* monoclinic cesium zinc tin telluride Cs2Zn2SnTe4 (space group No. 12): MS0 V/N 36.4 Å3/atom
* cubic Ti-W-Ni compound Ti2WNi (space group No. 225): MS-B86bl V/N 14.5 Å3/atom
* Ta2FePtSn2 (space group I-42d): r2SCAN meta-GGA averaged Ta self-IFC 225 N/m, averaged Fe self-IFC 228 N/m, averaged Pt self-IFC 251 N/m, averaged Sn self-IFC 206 N/m
* SrMg2Bi2 (0001) with a CoPt (101) overlayer: r2SCAN+rVV10 with HSE06 band edges (remark: this method failed a lab check: a barrier's change between two metals on one substrate) Schottky barrier Φn 0.34 eV
* AuGaS2 (space group R-3m), (11-20) surface, 5.4 Å film: optB88-vdW (remark: doubtful: it includes the strain energy of another functional's geometry) surface energy per unit area 0.55 J m⁻²
* trigonal magnesium yttrium zinc germanide MgYZnGe2 (space group No. 156): MACE-MPA-0 (machine-learned potential) lowest zone-center optical phonon frequency (negative if imaginary) 88.48 cm-1
* orthorhombic ordered CdBeS1.5Se0.5 (space group No. 38), P = 10 GPa: r2SCAN meta-GGA lowest zone-center optical phonon frequency (negative if imaginary) 38.73 cm-1, average high-frequency dielectric constant 5.724, n∞ (orientational average) 2.392
* trigonal BaTa2O6 (barium metatantalate) (space group No. 162), Ba_i: r2SCAN with HSE06 band edges (remark: further charges may be stable) ZPL (h⁺ capture at q = +1) 4.79 eV, Franck-Condon shift dFC for capture of a hole by a center of charge +1 0.73 eV, ⟨ħω⟩ (h⁺ capture, initial q = +1) 68 meV, classical barrier ΔEb for non-radiative hole capture in the +1 charge state 5.68 eV, Eem (radiative h⁺ capture, initial charge +1) 4.06 eV, 300 K emission peak width (FWHM) for capture of a VBM hole by the +1 charge state 0.56 eV
* monoclinic copper gallium molybdenum oxide CuGaMoO5 (space group No. 7): r2SCAN meta-GGA theoretical smallest direct gap 0.63 eV
* tetragonal barium aluminum telluride BaAl2Te4 (space group No. 125), F_Te: r2SCAN+rVV10 with HSE06 band edges 300 K emission peak width (FWHM) for capture of a VBM hole by the 0 charge state 0.54 eV
* monoclinic silver molybdenum selenide AgMo6Se6 (space group No. 12): r2SCAN+rVV10 ε2^inter(3 eV) 14, ε2^inter(5 eV) 13
* Ga5Sb3Se3 (space group Pmm2): r2SCAN meta-GGA (remark: doubtful) electron effective mass m* 0.19 m_0
* cubic barium strontium plutonium oxide Ba4SrPu3O12 (space group No. 229): r2SCAN meta-GGA density of states at the Fermi level with spin-orbit coupling 0.68 per eV per atom
* Ca3VBr8 (space group R-3m): r2SCAN+U+rVV10 electron effective mass m* 2.30 m_0
* RbVOCl4 (space group C2): r2SCAN+rVV10 mh at 7° to [001] 1.7 m_0, effective hole mass along a direction tilted 7° from the normal to the b–c plane 6.7 m_0, hole effective mass along the b axis 16 m_0
* cubic lutetia, p-type conduction: r2SCAN+SOC S at carrier concentration 1e+18 cm⁻³ and T = 300 K 624 uV/K, S at carrier concentration 1e+19 cm⁻³ and T = 300 K 427 uV/K, S at carrier concentration 1e+20 cm⁻³ and T = 300 K 239 uV/K, S at carrier concentration 1e+21 cm⁻³ and T = 300 K 90 uV/K